crystal & symmetry & theory & result \\
\hline
NpTl$_2$GeS$_4$ & No. 10 & r2SCAN+rVV10 & nearest neighbours (Np–S) 2.65 Å; nearest neighbours (Ge–S) 2.70 Å; nearest neighbours (Tl–S) 3.17 Å \\
AlZn$_2$AgSe$_4$ & No. 121 & r2SCAN & nearest neighbours (Al–Se) 2.40 Å; nearest neighbours (Zn–Se) 2.47 Å; nearest neighbours (Ag–Se) 2.63 Å \\
Al$_3$Ga$_5$Ca$_2$ & No. 115 & r2SCAN & nearest neighbours (Ga–Al) 2.48 Å; nearest neighbours (Ga–Ga) 2.60 Å; nearest neighbours (Al–Al) 2.63 Å; nearest neighbours (Ca–Ga) 3.30 Å \\
L21 SnHfNi$_2$ & - & r2SCAN & nearest neighbours (Ni–Hf) 2.70 Å; nearest neighbours (Ni–Sn) 2.70 Å \\
TaMn$_2$Te$_6$ & No. 12 & r2SCAN+rVV10 & nearest neighbours (Mn–Te) 2.73 Å; nearest neighbours (Ta–Te) 2.76 Å \\
Pb$_3$LiK$_3$O$_8$ & No. 166 & r2SCAN & nearest neighbours (Pb–O) 2.18 Å; nearest neighbours (Li–O) 2.25 Å; nearest neighbours (K–O) 2.66 Å \\
BaMo6O10 & Pnma & r2SCAN+U & nearest neighbours (Mo–O) 1.93 Å; nearest neighbours (Ba–O) 2.74 Å \\
Al$_4$NbTi$_5$ & No. 123 & r2SCAN & nearest neighbours (Ti–Al) 2.77 Å; nearest neighbours (Ti–Nb) 2.80 Å \\